First-principles data

Task: estimate the DFT-PBEsol result for NbTa8 (space group I4/mmm).
Answer: cell volume 318.4 Å³, number of formula units Z 2 and volume per atom 17.69 Å³

Task: estimate the DFT-r2SCAN result for rhombohedral Hg₈S₃Se₅ (space group R3m, #160).
Answer: unit cell volume (hexagonal axes) 1354 Å³ and number of formula units Z 3